We ran r2SCAN meta-GGA on B2 CaHg and found that its Hg 5d PDOS per atom integrated over occupied states is 10 and its occupied Hg 5d band centre relative to EF is -7.56 eV.